With r2SCAN+rVV10+SOC, we obtain for Be1 Hg2 Se1 Te2 [No. 44] (at 3 GPa) a calculated direct gap E_g,dir of 0.200 eV. Calculations on CaSc2Si2 [Pmmn] with r²SCAN yield a site magnetic moment (max.) of 0.16 Bohr magnetons, a saturation magnetic polarisation J_s of 0.00 T, an absolute spin polarisation at the Fermi level of 0.00 % and an energetic preference for ferromagnetism over the lowest-lying alternative ordering of -30 meV per magnetic atom. With r²SCAN, we obtain for Cu1 O5 Sb2 Sr1 [No. 2] a site magnetic moment (max.) of 0.63 Bohr magnetons, a saturation magnetic polarisation J_s of 0.00 T and an energetic preference for ferromagnetism over the lowest-lying alternative ordering of -4 meV per magnetic atom. With r²SCAN, we obtain for the (101) surface of Zr4RhIr [I422] (ending in Zr over Rh) a workfunction of 3.72 eV. With r²SCAN, we obtain for Au1 Hf1 Pd1 Rh1 [No. 47] a highest nuclear quadrupole resonance frequency of hafnium of 34.9 MHz, an EFG V_zz (Rh) of -8.92 ×10²¹ V/m² and an EFG asymmetry parameter η at the Rh site of 0.05. With r2SCAN+rVV10, we obtain for Cu2 Ge1 Hg1 Se3 Te1 [No. 8] a r.m.s. amplitude of vibration of germanium parallel to the a axis at 298 K of 0.103 Å, a √⟨u_b²⟩ of Ge at 298 K of 0.106 Å, a root mean square atomic displacement (Ge, ∥ c, 298 K) of 0.102 Å, a r.m.s. amplitude of vibration of tellurium parallel to the a axis at 298 K of 0.108 Å, a √⟨u_b²⟩ of Te at 298 K of 0.118 Å and a root mean square atomic displacement (Te, ∥ c, 298 K) of 0.119 Å. With r2SCAN+rVV10, we obtain for In1 S2 Ta1 [No. 194] a ħω_p of 3.12 eV, a r.m.s. Fermi speed of 4.46 ×10⁵ m/s, a ρ·λ of 24.2 ×10⁻¹⁶ Ω m², a lowest plasma frequency ω_p of 2.54 eV, a largest principal plasma frequency of 3.37 eV and a resistivity scaling figure of merit ρλ for the best axis of 20.6 ×10⁻¹⁶ Ω m². Calculations on Li2 Sn5 [No. 127] with r²SCAN yield a maximum ρλ over the transport axes of 11.0 ×10⁻¹⁶ Ω m².